K₃CeV₂O₈ in P3̄m1, trigonal | r2SCAN+U | magnetic moment per formula unit: 1.00 μB
TiV₄W₈Hg₂ in C2/m, monoclinic | GGA-PBEsol | magnetic moment per formula unit: 0.00 μB
Na₂PtCuAl₄Si₂ in I4/mmm, tetragonal | r²SCAN | magnetic moment per formula unit: 0.00 μB
Si₆O₁₁S₂ in C2, monoclinic | r²SCAN | magnetic moment per formula unit: 0.00 μB
RbTi₁₀O₃N₈ in R3̄m, rhombohedral | r2SCAN+rVV10 | magnetic moment per formula unit: 0.00 μB
MoHg₇P₁₃ in P3̄, trigonal | r2SCAN+rVV10 (remark: the magnetic order is undecided) | magnetic moment per formula unit: 3.00 μB
NiPdAs in P6̄2m, hexagonal | r²SCAN | magnetic moment per formula unit: 0.00 μB
Sc₂CoSi₂ in C2/m, monoclinic | r²SCAN (remark: the magnetic order is undecided) | magnetic moment per formula unit: 0.44 μB